DFT results

Crystal  Symmetry  Case  Theory  Remark  Result  measured
Ca4 Co1 O14 Si4 Zn1  #81  -  HSE06  -  largest absolute integrated magnetization in any Co atomic sphere 2.51 Bohr magnetons  -
Bi4 Ca2 La1 Pa1  #10  -  r2SCAN+rVV10  -  me* along b 2.1 m₀; electron effective mass along an axis tilted 6 degrees from [101] 2.8 m₀; electron effective mass along an axis tilted 5 degrees from [10−1] 14 m₀  -
Sr3P4O13  P-1  -  r2SCAN  -  1D u_rms(Sr) at 0 K 0.043 Å; 1D u_rms(P) at 0 K 0.042 Å; 1D u_rms(O) at 0 K 0.062 Å  -
Ca2Ir4ZnGa3  P-4m2  -  r2SCAN  -  shear modulus G 31.6 GPa; Young's modulus of elasticity 87.6 GPa; Poisson coefficient 0.39; ρ 10.3 g/cc; bulk modulus 127 GPa; universal anisotropy index A^U 0.93  -
Cr2 Mg1 Te4  #227  -  r2SCAN+rVV10  -  electron band mass 0.61 m₀  -
Ag1 La6 Ni1  #139  -  r2SCAN  -  stiffness matrix element C11 53.9 GPa; stiffness matrix element C12 30.3 GPa; stiffness matrix element C13 26.3 GPa; stiffness matrix element C33 48.5 GPa; stiffness matrix element C44 16.8 GPa; stiffness matrix element C66 23.5 GPa  -
Ag5 Mg6 Rh1  #71  -  r2SCAN  -  Fermi-level DOS projected onto Rh 4d orbitals (per eV per Rh atom) 0.54; Fermi-level DOS projected onto Ag 4d orbitals (per eV per Ag atom) 0.029  -
Rb2 Se6 U2 V1  #12  -  r2SCAN+rVV10  -  minimum V–Se interatomic distance 2.70 Å; minimum U–Se interatomic distance 2.83 Å; minimum Rb–Se interatomic distance 3.40 Å  -
Ga1 In1 O2  #166  -  the RPA on formation and cohesion (on r2SCAN's orbitals)  -  atomisation energy per atom within the random phase approximation (RPA) 4.18 eV per atom  -
Al1 Mo4 Ti1 W2  #160  R3m chemical order, 75% hetero-pairs  PBEsol  -  average volume per atom 15.2 Å³/atom  -
O1 V6  #162  in the Ti6O lattice  r2SCAN  -  nearest-neighbor distance averaged over all atoms 2.040 Å; average V-site bond length (first coordination sphere) 2.040 Å  -
Mn3O4  I41/amd  -  HSE06  -  largest absolute integrated magnetization in any Mn atomic sphere 4.05 Bohr magnetons  ordered moment = 3.17 μB (hausmannite, for Mn, 29 K, octahedral B' site)
Cl6 Mn1 Pb1 Rb2  #225  -  r2SCAN+U+rVV10  -  magnetization M 0.00 Bohr magnetons per atom  -
Er1 K1 O12 P4  #4  -  r2SCAN  -  minimum P–O interatomic distance 1.48 Å; minimum Er–O interatomic distance 2.25 Å; minimum K–O interatomic distance 2.74 Å  -
KNbSi2O7  P4bm  -  r2SCAN  -  wavenumber of the most intense Raman band 713 cm^-1; percentage of the total Raman spectral area in the strongest line 49; Raman efficiency of the strongest peak 350 ×10⁻⁹ per cm per sr; total Raman efficiency S_tot 700 ×10⁻⁹ per cm per sr; ⟨ε∞⟩ 3.01  -
Nb2Pd9Au  P4/mmm  -  r2SCAN  -  real dielectric function ε1(633 nm) -0.15; imaginary permittivity ε″ at 633 nm 40  -
Au3TaSe3S  R3m  -  PBEsol  -  directional harmonic mean hole mass ⟨1/mh*⟩⁻¹ 0.420 m₀; Hill shear modulus 18.71 GPa; E_VRH 48.03 GPa; highest Γ-point phonon frequency of the simulation cell 361.6 cm^-1; excess enthalpy over a mechanical mixture of P-43m Au3TaSe4 and P-43m Au3TaS4 -3.674 meV atom⁻¹; VRH Poisson's ratio 0.284  -
La2Se3 (lanthanum(III) selenide)  #164  -  PBEsol  -  average volume per atom 28.8 Å³/atom  -
Cl6 H1 Re1  #2  -  r2SCAN+rVV10  -  minimum H–Cl interatomic distance 1.56 Å; minimum Re–Cl interatomic distance 2.28 Å  -
Ag1 Li15 Mg9 Pd11 Sn12  #156  -  r2SCAN+rVV10  -  K0 77 GPa  -
KCaF3  Pnma  -  r2SCAN  -  band-gap shift per unit pressure 116 meV/GPa; theoretical band gap volume deformation potential -6.13 eV; theoretical volume deformation potential of the minimum direct band gap -6.13 eV; bulk modulus 52.9 GPa  -
MgTiO3 (magnesium titanate)  #12  in the MgSiO3 lattice  HSE06  -  theoretical minimum direct band gap 5.585 eV  unstrained MgTiO3 (R-3): band gap = 3.7 eV (298 K)
Ag1 Sr1 Te3 Y1  #62  -  r2SCAN+rVV10  -  theoretical smallest valence-to-conduction band separation at the same k-point 1.10 eV; theoretical Eg^SOC 0.93 eV  -
CuMoO4  P-1  -  r2SCAN  -  electron density-of-states effective mass 13 m₀; NC (300 K) 1.2e+21 cm⁻³; energy separation to the next conduction band of the same spin 0.00 eV; effective mass of holes 15 m₀; hole density-of-states effective mass 12 m₀; valence band effective density of states Nv at room temperature 1.1e+21 cm⁻³  -
Sc2FeSnC  P4/mmm  -  r2SCAN  -  L* (CIELAB colour) 72; CIELAB a* -1; b* (CIELAB color) 0.00; CIE 1976 a,b chroma 1  -
Ba1 Pd1 Sn2 Zn1  #129  -  r2SCAN  -  L* (CIELAB colour) 73; CIELAB a* 5; b* (CIELAB color) 1; CIE 1976 a,b chroma 5  -
Se2 Ta2 Te1  #11  -  r2SCAN  -  minimum Ta–Se interatomic distance 2.54 Å; minimum Ta–Te interatomic distance 2.89 Å  -
melt-quenched amorphous SiC0.111 (mass density 2.368 g cm⁻³)  -  -  r2SCAN+rVV10  a learned potential made the glass; this method failed its lab check; its conductivities tend to be low  vibrational thermal conductivity at 100 K in the Allen–Feldman model 0.455 W/m·K; vibrational thermal conductivity at 150 K in the Allen–Feldman model 0.612 W/m·K; vibrational thermal conductivity at 200 K in the Allen–Feldman model 0.703 W/m·K; vibrational thermal conductivity at 250 K in the Allen–Feldman model 0.758 W/m·K; vibrational thermal conductivity at 400 K in the Allen–Feldman model 0.829 W/m·K; vibrational thermal conductivity at 500 K in the Allen–Feldman model 0.848 W/m·K  -
As4 Cs1 H4 Rb3  #1  -  HSE06  -  ρ 3.439 g/cc; nearest-neighbor distance averaged over all atoms 2.024 Å; cell parameter a 6.704 Å; unit-cell edge length b 7.407 Å; cell length c 7.426 Å; average distance d_avg from Cs to the 3 nearest atoms 3.056 Å  -
Fr3 I1 O1  #194  -  PBEsol  -  average electronic part of the relative permittivity 4.030; polarization-averaged long-wavelength refractive index 2.008  -
Pb1 Se4 Tl2 Zr1  #15  hole transport  r2SCAN + spin-orbit coupling  The undoped crystal's own electrons and holes change the coefficient by 10 μV/K or more up to 10¹⁸ per cm³ at 900 K, and the second set's often at heavier doping and lower temperature too. Those values hang on the gap, and on giving electrons and holes the same relaxation time. r2SCAN usually makes a gap too narrow. HSE06 gives these bands a gap of 0.82 eV  Seebeck coefficient (1e+18 cm⁻³ doping, 900 K) 343 μV K⁻¹; Seebeck coefficient (1e+19 cm⁻³ doping, 900 K) 305 μV K⁻¹; Seebeck coefficient (1e+20 cm⁻³ doping, 900 K) 143 μV K⁻¹  -
As1 Ga1 O6 Sn1  #163  -  r2SCAN  -  EFG tensor eigenvalue Vzz for Ga 2.34 ×10²¹ V/m²; EFG asymmetry parameter η at the Ga site 0.00; magnitude of CQ(Ga) 9.68 MHz; highest nuclear quadrupole resonance frequency of gallium 4.84 MHz; EFG tensor eigenvalue Vzz for Sn -1.79 ×10²¹ V/m²; EFG asymmetry parameter η at the Sn site 0.00  -